{"compound": "tetragonal Zn2AsAt", "space_group": "#122", "method": "r²SCAN+rVV10", "unit cell volume [Å³]": 445.9, "number of formula units Z": 4}
{"compound": "orthorhombic CdZn2HgSe2Te2", "space_group": "#35", "method": "GGA-PBE", "unit cell volume [Å³]": 476.0, "number of formula units Z": 2}
{"compound": "TaGeNi12Ga2", "space_group": "I4/mmm", "method": "r²SCAN", "cell volume V (32 atoms) [Å³]": 361.5}
{"compound": "monoclinic Bi2SbSe4", "space_group": "#12", "method": "r²SCAN+rVV10", "volume of the conventional unit cell (14 atoms) [Å³]": 420.7, "volume per atom [Å³]": 30.05}
{"compound": "tetragonal PZT 50/50", "space_group": "#123", "method": "GGA-PBEsol", "cell volume V (10 atoms) [Å³]": 131.4}
{"compound": "Mg3BN3", "space_group": "P4/mmm", "method": "GGA-PBEsol", "unit cell volume [Å³]": 74.66, "number of atoms in the cell": 7}
{"compound": "2H-niobium disulfide", "method": "r²SCAN", "conventional cell volume (6 atoms) [Å³]": 123.1}
{"compound": "rhombohedral Sc2SeTe2", "space_group": "#166", "method": "DFT-LDA", "cell volume (hexagonal axes, Z = 3) [Å³]": 374.3}